Simulation summary

Task: estimate the hybrid DFT (HSE06) result for Mg3S2Se (space group Imm2).
Answer: volume of the conventional unit cell (12 atoms) 285.4 Å³

Q: What does DFT (r2SCAN) give for NbPdPt (space group I4mm)?
A: The volume of the conventional unit cell (6 atoms) is 96.44 Å³.

Q: What does PET-OMat-S+D3(BJ) (machine-learned potential) give for ordered GaTe₀.₂₅Se₀.₅S₀.₂₅ (space group P2/m)?
A: The volume of the conventional unit cell (16 atoms) is 402.8 Å³.

Task: estimate the r2SCAN+rVV10 result for Mg₃O(OH)₄ (space group P3̄m1).
Answer: volume of the conventional unit cell 97.92 Å³ and number of atoms in the cell 12

Q: What does DFT-LDA give for Li₂CuO₂ (space group Imm2)?
A: The volume of the conventional unit cell is 97.62 Å³ and the number of formula units Z is 2.

Q: What does DFT (r2SCAN) give for In₃Al₄P₄As₃ (space group R3m)?
A: The volume of the conventional unit cell (hexagonal axes, 42 atoms) is 994.3 Å³.

Task: estimate the HSEsol result for Mg4Rh3Ir (space group R-3m).
Answer: volume of the conventional unit cell (hexagonal axes) 344.1 Å³ and number of atoms in the cell 24

Q: What does DFT (PBEsol) give for TaNb₂W₂Mo (space group Amm2)?
A: The volume of the conventional unit cell (12 atoms) is 197.0 Å³.

Task: estimate the DFT (r2SCAN) result for Ra₂ThO₄ (space group Pbam).
Answer: volume of the conventional unit cell 287.1 Å³ and number of formula units Z 2

Q: What does r2SCANh give for Ag₂PS₃ (space group P3̄1m)?
A: The volume of the conventional unit cell is 237.8 Å³ and the number of atoms in the cell is 12.

Q: What does rVV10 give for ZrSn₂S₆ (space group R3̄)?
A: The volume of the conventional unit cell (hexagonal axes, 27 atoms) is 641.5 Å³ and the volume per atom is 23.76 Å³.

Q: What does PET-MAD-S 1.6 (machine-learned potential) give for Nb₂WCN₂ (space group P6̄m2)?
A: The volume of the conventional unit cell (Z = 1) is 65.46 Å³.

Q: What does DFT (r2SCAN) give for KCuIn₂S₄ (space group I4̄)?
A: The volume of the conventional unit cell is 407.8 Å³ and the number of atoms in the cell is 16.

Task: estimate the DFT (r2SCAN) result for Rh₃F₄ (space group P1̄).
Answer: volume of the conventional unit cell 778.0 Å³ and number of atoms in the cell 63

Task: estimate the vdW-DF result for PbSiGe₁₀ (space group P1).
Answer: volume of the conventional unit cell 298.0 Å³ and number of atoms in the cell 12

Q: What does DFT (r2SCAN) give for Mg₄Zn₃Sb₂O₁₂ (space group C2/c)?
A: The volume of the conventional unit cell (Z = 4) is 937.4 Å³ and the volume per atom is 11.16 Å³.